Computed values

compound; symmetry; method; result; measured
RhPCl₂; P3m1; r2SCAN+rVV10 shifted to the HSE06 gap; "refractive index n (λ → ∞) 2.58; electronic contribution to the dielectric constant 6.66; 589 nm refractive index 2.78; birefringence in the long-wavelength limit 0.172; optical anisotropy Δn (589 nm) 0.275; Abbe's number 9.5"; -
K₃Sc₃TcO₈; R-3m; r2SCAN shifted to the HSE06 gap; "refractive index n (λ → ∞) 1.89; electronic contribution to the dielectric constant 3.56; 589 nm refractive index 1.92; birefringence in the long-wavelength limit 0.139; optical anisotropy Δn (589 nm) 0.156; Abbe's number 32"; -
LuYV2O8; I-4m2; r2SCAN shifted to the HSE06 gap; "refractive index n (λ → ∞) 2.05; electronic contribution to the dielectric constant 4.20; 589 nm refractive index 2.10; birefringence in the long-wavelength limit 0.164; optical anisotropy Δn (589 nm) 0.179; Abbe's number 28"; -
CaAs₂O₆; C2/c; r2SCAN shifted to the HSE06 gap; "refractive index n (λ → ∞) 1.81; electronic contribution to the dielectric constant 3.28; 589 nm refractive index 1.83; birefringence in the long-wavelength limit 0.055; optical anisotropy Δn (589 nm) 0.057; Abbe's number 51"; CaAs2O6 (P-31m): refractive index 1.635 (at 589 nm, greatest principal value)
Lu3TaO7; Pnma; r2SCAN shifted to the HSE06 gap; "refractive index n (λ → ∞) 2.02; electronic contribution to the dielectric constant 4.10; 589 nm refractive index 2.06; birefringence in the long-wavelength limit 0.050; optical anisotropy Δn (589 nm) 0.056; Abbe's number 42"; -
AgBiW2O8; C2/m; r2SCAN shifted to the HSE06 gap + spin-orbit coupling; "refractive index n (λ → ∞) 2.29; electronic contribution to the dielectric constant 5.23; 589 nm refractive index 2.38; birefringence in the long-wavelength limit 0.112; optical anisotropy Δn (589 nm) 0.135; Abbe's number 19"; -
Ba₂CaUO₆; C2/m; r2SCAN shifted to the HSE06 gap; "refractive index n (λ → ∞) 1.95; electronic contribution to the dielectric constant 3.79; 589 nm refractive index 1.98; birefringence in the long-wavelength limit 0.021; optical anisotropy Δn (589 nm) 0.022; Abbe's number 36"; -
Ag₂PdCl₄; Cmce; r2SCAN shifted to the HSE06 gap; "refractive index n (λ → ∞) 2.12; electronic contribution to the dielectric constant 4.48; 589 nm refractive index 2.27; birefringence in the long-wavelength limit 0.021; optical anisotropy Δn (589 nm) 0.055; direct absorption onset at α = 1 μm⁻¹ 2.56 eV"; -
BiCuIrO6; Pc; r2SCAN shifted to the HSE06 gap; "refractive index n (λ → ∞) 3.82; electronic contribution to the dielectric constant 14.6; 589 nm refractive index 3.13; birefringence in the long-wavelength limit 0.419; optical anisotropy Δn (589 nm) 1.336; direct absorption onset at α = 1 μm⁻¹ 1.31 eV"; -
NiMn₃Cr₂(PO₄)₆; P1; r2SCAN+U shifted to the HSE06 gap; "refractive index n (λ → ∞) 1.96; electronic contribution to the dielectric constant 3.83; 589 nm refractive index 2.16; birefringence in the long-wavelength limit 0.050; optical anisotropy Δn (589 nm) 0.028; direct absorption onset at α = 1 μm⁻¹ 2.12 eV"; -
Ac(SO4)F; C2/m; r2SCAN shifted to the HSE06 gap; "refractive index n (λ → ∞) 1.58; electronic contribution to the dielectric constant 2.48; 589 nm refractive index 1.59; birefringence in the long-wavelength limit 0.022; optical anisotropy Δn (589 nm) 0.023; Abbe's number 78"; -
KNpVO₆; C2; r2SCAN shifted to the HSE06 gap; "refractive index n (λ → ∞) 1.80; electronic contribution to the dielectric constant 3.26; 589 nm refractive index 1.84; birefringence in the long-wavelength limit 0.184; optical anisotropy Δn (589 nm) 0.199; Abbe's number 33"; -
RbFeSbF₆; P1; r2SCAN+U shifted to the HSE06 gap; "refractive index n (λ → ∞) 1.58; electronic contribution to the dielectric constant 2.49; 589 nm refractive index 1.60; birefringence in the long-wavelength limit 0.075; optical anisotropy Δn (589 nm) 0.082; Abbe's number 37"; -
Li₆Ir₂O₇; P-1; r2SCAN shifted to the HSE06 gap; "refractive index n (λ → ∞) 2.52; electronic contribution to the dielectric constant 6.35; 589 nm refractive index 2.23; birefringence in the long-wavelength limit 0.778; optical anisotropy Δn (589 nm) 0.782; direct absorption onset at α = 1 μm⁻¹ 1.45 eV"; -
Sm2Bi2Ti3O12; I4/mmm; r2SCAN shifted to the HSE06 gap; "refractive index n (λ → ∞) 2.28; electronic contribution to the dielectric constant 5.22; 589 nm refractive index 2.35; birefringence in the long-wavelength limit 0.022; optical anisotropy Δn (589 nm) 0.027; Abbe's number 27"; -
CsNbWO₆; Imma; r2SCAN shifted to the HSE06 gap; "refractive index n (λ → ∞) 2.19; electronic contribution to the dielectric constant 4.80; 589 nm refractive index 2.28; birefringence in the long-wavelength limit 0.050; optical anisotropy Δn (589 nm) 0.055; Abbe's number 17"; -
BaNiUS₄; P-1; r2SCAN shifted to the HSE06 gap; "refractive index n (λ → ∞) 3.00; electronic contribution to the dielectric constant 8.99; 589 nm refractive index 3.01; birefringence in the long-wavelength limit 0.877; optical anisotropy Δn (589 nm) 0.232; direct absorption onset at α = 1 μm⁻¹ 1.66 eV"; -
Tl₃Re₂OBr₁₀; I4/mmm; r2SCAN+rVV10 shifted to the HSE06 gap; "refractive index n (λ → ∞) 2.43; electronic contribution to the dielectric constant 5.90; 589 nm refractive index 2.84; birefringence in the long-wavelength limit 0.269; optical anisotropy Δn (589 nm) 0.605; direct absorption onset at α = 1 μm⁻¹ 1.47 eV"; -
Na₃Y₂PuO₆; C2/m; r2SCAN shifted to the HSE06 gap; "refractive index n (λ → ∞) 1.86; electronic contribution to the dielectric constant 3.45; 589 nm refractive index 1.90; birefringence in the long-wavelength limit 0.146; optical anisotropy Δn (589 nm) 0.170; Abbe's number 25"; -
Sr2GaWO6; P21/c; r2SCAN+U shifted to the HSE06 gap; "refractive index n (λ → ∞) 2.17; electronic contribution to the dielectric constant 4.69; 589 nm refractive index 1.73; birefringence in the long-wavelength limit 0.010; optical anisotropy Δn (589 nm) 0.381; direct absorption onset at α = 1 μm⁻¹ 1.76 eV"; -
Sr4Ca4Mn7TiO24; Cm; r2SCAN+U shifted to the HSE06 gap; "refractive index n (λ → ∞) 2.55; electronic contribution to the dielectric constant 6.48; 589 nm refractive index 2.88; birefringence in the long-wavelength limit 0.022; optical anisotropy Δn (589 nm) 0.050; direct absorption onset at α = 1 μm⁻¹ 2.41 eV"; -
CsBaAs3; C2/m; r2SCAN+rVV10 shifted to the HSE06 gap; "refractive index n (λ → ∞) 2.77; electronic contribution to the dielectric constant 7.67; 589 nm refractive index 2.99; birefringence in the long-wavelength limit 0.355; optical anisotropy Δn (589 nm) 0.579; direct absorption onset at α = 1 μm⁻¹ 1.22 eV"; -
RbZnRuBr₆; P312; r2SCAN+rVV10 shifted to the HSE06 gap; "refractive index n (λ → ∞) 1.98; electronic contribution to the dielectric constant 3.90; 589 nm refractive index 1.92; birefringence in the long-wavelength limit 0.137; optical anisotropy Δn (589 nm) 0.148; direct absorption onset at α = 1 μm⁻¹ 1.89 eV"; -
BaAg₂TiO₄; I222; r2SCAN shifted to the HSE06 gap; "refractive index n (λ → ∞) 2.11; electronic contribution to the dielectric constant 4.44; 589 nm refractive index 2.18; birefringence in the long-wavelength limit 0.022; optical anisotropy Δn (589 nm) 0.026; direct absorption onset at α = 1 μm⁻¹ 3.51 eV"; -
Rb₃CeBr₆; P2₁/c; r2SCAN+U shifted to the HSE06 gap; "refractive index n (λ → ∞) 1.57; electronic contribution to the dielectric constant 2.48; 589 nm refractive index 1.59; birefringence in the long-wavelength limit 0.005; optical anisotropy Δn (589 nm) 0.006; Abbe's number 52"; -
KFe(SO₄)₂; C2/m; r2SCAN+U shifted to the HSE06 gap; "refractive index n (λ → ∞) 1.68; electronic contribution to the dielectric constant 2.81; 589 nm refractive index 1.72; birefringence in the long-wavelength limit 0.011; optical anisotropy Δn (589 nm) 0.020; Abbe's number 20"; refractive index 1.684 (yavapaiite, at 589 nm, middle principal value)
LaZn₃As₃; P6₃/m; r2SCAN+rVV10 shifted to the HSE06 gap; "refractive index n (λ → ∞) 3.50; electronic contribution to the dielectric constant 12.3; 589 nm refractive index 4.11; birefringence in the long-wavelength limit 0.109; optical anisotropy Δn (589 nm) 0.451; direct absorption onset at α = 1 μm⁻¹ 1.25 eV"; -
C6H20I4N2O2Pb; P21/c; r2SCAN+rVV10 shifted to the HSE06 gap; "refractive index n (λ → ∞) 2.01; electronic contribution to the dielectric constant 4.03; 589 nm refractive index 2.16; birefringence in the long-wavelength limit 0.046; optical anisotropy Δn (589 nm) 0.123; direct absorption onset at α = 1 μm⁻¹ 2.59 eV"; -
CaLa₂RhO₆; P2₁/c; r2SCAN shifted to the HSE06 gap; "refractive index n (λ → ∞) 2.36; electronic contribution to the dielectric constant 5.56; 589 nm refractive index 1.94; birefringence in the long-wavelength limit 0.125; optical anisotropy Δn (589 nm) 0.573; direct absorption onset at α = 1 μm⁻¹ 1.75 eV"; -
AgCoPO₄; I-4; r2SCAN+U shifted to the HSE06 gap; "refractive index n (λ → ∞) 1.70; electronic contribution to the dielectric constant 2.87; 589 nm refractive index 1.72; birefringence in the long-wavelength limit 0.014; optical anisotropy Δn (589 nm) 0.016; Abbe's number 43"; -
CsTmCdTe3; Cmcm; r2SCAN+rVV10 shifted to the HSE06 gap; "refractive index n (λ → ∞) 2.53; electronic contribution to the dielectric constant 6.40; 589 nm refractive index 2.79; birefringence in the long-wavelength limit 0.175; optical anisotropy Δn (589 nm) 0.254; direct absorption onset at α = 1 μm⁻¹ 2.37 eV"; -
K₃BiP₂S₈; P2₁2₁2₁; r2SCAN+rVV10 shifted to the HSE06 gap; "refractive index n (λ → ∞) 2.23; electronic contribution to the dielectric constant 4.99; 589 nm refractive index 2.36; birefringence in the long-wavelength limit 0.067; optical anisotropy Δn (589 nm) 0.092; Abbe's number 13"; -